Calculated properties

crystal, space group, theory, result
In5Ga6, "C2/m, #12", DFT-r2SCAN, unit cell volume 486.2 Å³; number of formula units Z 2; volume per atom 22.10 Å³
A15 Nb3Pb, Pm-3n, MS2, cell volume (8 atoms) 150.8 Å³; volume per atom 18.85 Å³
Ga2SbP, "I-42d, #122", r²SCAN+rVV10, cell volume 381.6 Å³; number of formula units Z 4; volume per atom 23.85 Å³
Ba2CuAgC, "P4/mmm, #123", SOGGA, conventional cell volume (Z = 1) 122.7 Å³
Rb2WO4, "Pnma, #62", r²SCANh, conventional cell volume (28 atoms) 579.6 Å³; volume per atom 20.70 Å³
Cs2PdI2Br4, "I4/mmm, #139", r²SCAN+rVV10, unit cell volume (Z = 2) 629.3 Å³
fcc Pd, -, DFT-PBE, unit cell volume (4 atoms) 61.32 Å³
Cu2ICl, "I-42d, #122", r²SCAN+rVV10, volume of the unit cell 361.3 Å³; number of formula units Z 4
Al5AsTe2Se2, "Immm, #71", DFT-HSE06, conventional cell volume (20 atoms) 430.8 Å³
Ba2ZrPbO6, P4/mmm, DFT-PBEsol, cell volume (10 atoms) 150.8 Å³
K2LiVO4, "C2/m, #12", DFT-r2SCAN, conventional cell volume (Z = 4) 480.6 Å³; volume per atom 15.02 Å³
BaCaAg4Si4, "Cmmm, #65", DFT-r2SCAN, unit cell volume (20 atoms) 409.4 Å³